Simulation summary

| Formula | Space group | Case | Functional | Remark | Result |
|---|---|---|---|---|---|
| SiC | P63mc | Bi migration by the vacancy mechanism, 4H, on Si's site, paired with a vacancy of Si, charge +1, unpaired electrons: 2 | HSE06 | - | top of the highest hop in which the guest moves 5.55 eV |
| C<sub>14</sub>H<sub>17</sub>FO<sub>4</sub> | P-1 | - | r2SCAN+rVV10 | - | electrons per atom (filled shells, C 2p) 2.7; band centre from the valence band top (filled shells, C 2p) -4.89 eV; electrons per atom (filled shells, H 1s) 0.7; band centre from the valence band top (filled shells, H 1s) -5.35 eV; electrons per atom (filled shells, O 2p) 4.6; band centre from the valence band top (filled shells, O 2p) -4.70 eV |
| Cu<sub>2</sub>MgSnSe<sub>4</sub> | P-42m | - | r2SCAN+SOC | The undoped crystal's own electrons and holes change the coefficient by 10 μV/K or more up to 10²⁰ per cm³ at 300 K, up to 10²¹ at 600 K and up to 10²¹ at 900 K, and the second set's often at heavier doping and lower temperature too. Those values, of which some even have their sign reversed, hang on the overlap, and on giving electrons and holes the same relaxation time. r2SCAN can close a real gap. HSE06 gives these bands a gap of 0.40 eV | undoped Seebeck coefficient with scattering by density of states (300 K) -97 μV/K; undoped Seebeck coefficient with scattering by density of states (600 K) -73 μV/K; undoped Seebeck coefficient with scattering by density of states (900 K) -62 μV/K |
| Pd6AlSb | Cmmm | - | HSE06 | - | density of states within about 0.4 eV of the Fermi level 0.250 states/eV per atom |
| TiIrNiZn | I-4m2 | - | r2SCAN | - | density 11.38 g/cm³; mean distance to the nearest neighbour 2.609 Å; lattice constant a 3.944 Å; lattice constant c 6.834 Å; mean distance from the Ti site to its 12 nearest neighbours 2.669 Å |
| TlAgIrBr<sub>6</sub> | P312 | - | r2SCAN+rVV10 | - | magnetisation 0.038 T; spin polarisation at Fermi level -47 % |
| Zr<sub>5</sub>Al<sub>3</sub>N | P6<sub>3</sub>/mcm | - | r2SCAN | - | lattice constant a 8.219 Å; lattice constant c 5.654 Å |
| RbCrOsO<sub>6</sub> | P312 | - | r2SCAN | - | volume 15.7 Å³ per atom |
| Ti<sub>3</sub>CrC<sub>4</sub> | P6<sub>3</sub>/mmc | - | r2SCAN | - | volume 9.6 Å³ per atom |
| Ca<sub>3</sub>ZnIn<sub>2</sub> | Cmmm | - | r2SCAN | - | states at the Fermi level per eV per atom of its element (Ca 3d) 0.42; states at the Fermi level per eV per atom of its element (Zn 3d) 0.005; states at the Fermi level per eV per atom of its element (In 5s) 0.040; states at the Fermi level per eV per atom of its element (In 5p) 0.56 |
| Zn<sub>3</sub>InAlO<sub>6</sub> | R3m | - | r2SCAN | - | nearest neighbours (Al–O) 1.88 Å; nearest neighbours (Zn–O) 1.95 Å; nearest neighbours (In–O) 2.17 Å |
| Ti<sub>2</sub>AuSi<sub>2</sub> | P4/mbm | - | r2SCAN | - | field gradient Vzz (Ti) 2.75 ×10²¹ V/m²; field gradient's asymmetry (Ti) 0.38; quadrupole coupling size (Ti) 16.4 MHz; highest NQR line (Ti) 3.47 MHz; field gradient Vzz (Si) -2.74 ×10²¹ V/m² |
| CsUNbO6 | P21/c | - | r2SCAN | - | distance to the next valence band 0.00 eV |
| MgFeGe2O6 | P21/c | - | r2SCAN+U | - | mean Bader basin volume (Mg) 4.8 Å³; mean Bader basin volume (Fe) 9.4 Å³; mean Bader basin volume (Ge) 7.9 Å³; mean Bader basin volume (O) 14.3 Å³ |
| C<sub>15</sub>H<sub>12</sub>O<sub>5</sub> | P-1 | - | HSE06 | - | theoretical least direct gap 3.27 eV; theoretical band gap with spin-orbit coupling 3.24 eV |
| Tl<sub>2</sub>VCl<sub>3</sub>F | Immm | - | r2SCAN+U+rVV10 | - | electron density of states mass 1.2 m_e; effective density of conduction states at 300 K 3.2e+19 per cm³; distance to the next conduction band of its spin 0.65 eV; hole mass 39 m_e; hole density of states mass 24 m_e; effective density of valence states at 300 K 2.9e+21 per cm³ |